Computed values

Compound	Space group	Functional	Result
BiAuSr	F-43m, cubic	GGA-PBEsol	volume of the unit cell (Z = 4) 351.0 Å³
ordered ZnS0.375Se0.375Te0.25	P3m1, trigonal	Stillinger-Weber (force field)	conventional cell volume (16 atoms) 373.6 Å³; volume per atom 23.35 Å³
AuI	P4_2/ncm, tetragonal	PBE+D3(BJ)	unit-cell volume 251.2 Å³; number of atoms in the cell 8
zinc-blende ZnSe	F-43m	r²SCAN+D3(BJ)+SOC	cell volume V (Z = 4) 178.9 Å³; volume per atom 22.36 Å³
chalcopyrite AlCuTe2	-	PET-MAD-S 1.6 (machine-learned potential)	conventional cell volume 438.8 Å³; number of atoms in the cell 16; volume per atom 27.43 Å³
PbPd6Li	P6_3/mmc, hexagonal	r²SCAN	volume of the conventional unit cell (Z = 2) 252.5 Å³
ZrHfSe4	R-3m, rhombohedral	GGA-PBEsol	cell volume V (hexagonal axes) 379.2 Å³; number of formula units Z 3
Al2Ti4CN	P-3m1, trigonal	SevenNet-0 (machine-learned potential)	unit cell volume 109.2 Å³; number of atoms in the cell 8
SrTeO3	P2_1/c, monoclinic	r²SCAN	unit cell volume (20 atoms) 343.6 Å³; volume per atom 17.18 Å³
Rh3Pu	Pm-3m, cubic	PET-OMat-S (machine-learned potential)	cell volume (Z = 1) 65.61 Å³
LiCsSe	Cmcm, orthorhombic	GGA-PBEsol	volume of the unit cell 450.6 Å³; number of atoms in the cell 12
Na4P2S6	C2/m, monoclinic	r²SCAN	cell volume 540.7 Å³; number of formula units Z 2; volume per atom 22.53 Å³
CoIrGe2Si2	C2/m, monoclinic	mBEEF	unit-cell volume (12 atoms) 175.1 Å³
AlScN2	R-3m, rhombohedral	SevenNet-l3i5 (machine-learned potential)	conventional cell volume (hexagonal axes) 119.8 Å³; number of formula units Z 3
Ta2CsSe4	Pmm2, orthorhombic	r²SCAN	cell volume V (14 atoms) 389.6 Å³
Y2Mo3O12	R32	GGA-PBE	volume of the unit cell (hexagonal axes, Z = 3) 1129 Å³